β-Li3TaO4 (C2/c), point defect Ta_i by r2SCAN with HSE06 band edges -> ZPL energy for hole capture by the +3 charge state 3.58 eV, lattice relaxation energy for hole capture by the +3 charge state 1.12 eV, average phonon energy ⟨ħω⟩ for hole trapping at a defect of charge +3 68 meV, lower-bound Huang-Rhys factor for capture of a hole by the defect with charge +3 16.4, emission maximum assuming radiative hole capture by a center of charge +3 2.46 eV